First-principles data

Crystal	Space group	System	Method	Migration barrier in all three directions [eV]
Ba2CuO3	Immm	O vacancy hopping, ion charge: -2, path: the easiest that leads in all three directions	r²SCAN on a learned potential's paths	2.63
perovskite lanthanum indate	-	La vacancy hopping, ion charge: 3, path: the easiest that leads in all three directions	r²SCAN on a learned potential's paths	3.11
TiS	P-6m2	S migration by the vacancy mechanism, path: the easiest that leads in all three directions	r²SCAN on a learned potential's paths	3.92